Computed values

When Sr2Cu4Sb3As (space group #115) is calculated with DFT-r2SCAN, the ρ_calc is 6.73 g cm⁻³.
We ran DFT-r2SCAN on Y4C3 (space group #220) (remark: signs depend on the cell's orientation) and found that its second-harmonic generation coefficient d14 is 97.3 pm/V.
We ran r²SCAN+rVV10 on La2Al2Se (space group #166) and found that its V/N is 26.7 Å^3/atom.
When ZrPtCuSi2 (space group #119) is calculated with DFT-r2SCAN, the ωp is 4.13 eV, the √⟨v_F²⟩ is 6.39 ×10⁵ m/s, the electrical resistivity times electron MFP is 18.8 ×10⁻¹⁶ Ω m², the minimum plasma frequency is 3.99 eV, the maximum plasma frequency is 4.20 eV and the product of resistivity and electron mean free path along the most favourable axis is 18.6 ×10⁻¹⁶ Ω m².
When Sc3GaO6 (space group R-3) is calculated with a fit to the RPA's screening (on r²SCAN's bands), the inverse screening radius is 1.45 Å⁻¹.
When Ba2MgPd4Sb3 (space group P-4m2) is calculated with DFT-r2SCAN, the σ_abs/V for a small spherical nanoparticle in water at λ = 400–700 nm is 25 μm²/μm³ and the σ_abs/V for a small spherical nanoparticle in water at λ = 700–1350 nm is 8.3 μm²/μm³.
When BiSbS3 (space group #62) is calculated with r²SCAN+rVV10, the per-atom electron population of the occupied S(3p) states is 4.6 and the occupied S 3p band centre relative to the VBM is -2.31 eV.
We ran DFT-r2SCAN on filled skutterudite SrFe4Sb12 and found that its maximum sphere-projected spin moment is 1.46 Bohr magnetons and its energy of the lowest competing magnetic order relative to the lowest altermagnetic order is -22 meV per magnetic atom.
When BiInAl2S6 (space group #15) is calculated with DFT-r2SCAN, the modulus of rigidity (G) is 27.6 GPa, the Young modulus is 72.8 GPa, the negative ratio of transverse to axial strain is 0.32, the ρ_calc is 4.10 g cm⁻³, the bulk modulus (K) is 67.5 GPa and the Ranganathan–Ostoja-Starzewski anisotropy index is 0.27.
We ran DFT-HSE06 on double perovskite Sr2AlTaO6 (space group #225) ([001] axis strained uniaxially by -1.2%) and found that its calculated VBM–CBM gap is 5.22 eV.
We ran DFT-r2SCAN on LaZnGeF (space group #129) and found that its electric field gradient (EFG) Vzz at lanthanum nuclei is 5.20 ×10²¹ V/m², its electric field gradient asymmetry η at the lanthanum nucleus is 0.00, its La quadrupolar coupling constant CQ (absolute value) is 25.9 MHz, its highest La NQR frequency is 5.55 MHz, its electric field gradient (EFG) Vzz at zinc nuclei is -2.10 ×10²¹ V/m² and its electric field gradient asymmetry η at the zinc nucleus is 0.00.
When Mn5Fe (space group #189) is calculated with MACE-MPA-0 (machine-learned potential), the lowest optical-branch frequency at the BZ center (negative for an imaginary mode) is 127.0 cm⁻¹.
When an O-on-P substitution in BaP4Te2 (space group #62) (Wyckoff site 4c, atomic coordinates 0.1, 0.25, 0.67) is calculated with DFT-HSE06, the (1+/1-) level relative to the valence band maximum is 0.77 eV and the (1+/1-) level's depth below the conduction band minimum is 0.93 eV.
We ran DFT-r2SCAN on As2Te2O9 (space group Cc) and found that its mean Bader effective charge QB of As is 2.84 e, its mean Bader effective charge QB of Te is 2.56 e and its mean Bader effective charge QB of O is -1.20 e.
When Pd2Pt (space group #164) is calculated with DFT-r2SCAN, the Curie point temperature is 251 K, the T_MFA is 324 K, the Weiss constant θ is 323 K and the magnon bandwidth is 682 meV.
When Y2Ag2Se3S (space group #8) (at p = 6 GPa) is calculated with DFT-r2SCAN, the lowest optical-branch frequency at the BZ center (negative for an imaginary mode) is 33.97 cm⁻¹, the average high-frequency dielectric constant is 7.696 and the zero-frequency electronic refractive index (directional average) is 2.774.